Simulation summary

r²SCAN+U run on Ni2Sc2O7 (Fd-3m) finished: elastic shear modulus = 139 GPa, elastic modulus = 347 GPa, lateral contraction ratio ν = 0.25, calculated density = 5.02 g/cm³, bulk modulus of elasticity = 232 GPa, universal anisotropy factor AU = 0.00
r2SCAN run on trigonal Zn₂MgSb₂ (P3̄m1) finished: elastic shear modulus = 17.9 GPa, elastic modulus = 48.2 GPa, lateral contraction ratio ν = 0.35, calculated density = 5.65 g/cm³, bulk modulus of elasticity = 53.0 GPa, universal anisotropy factor AU = 2.1